Crystal, Space group, Theory, Remark, Result
Pt4Sn5, P63/mmc, DFT-r2SCAN, -, worst-axis ρ0λ 29.3 ×10⁻¹⁶ Ω m²
Pnma TiSi(001) on F-43m CdSe(110), -, r2SCAN+rVV10, this method failed a lab check: work of separation, work of separation 1.06 J/m2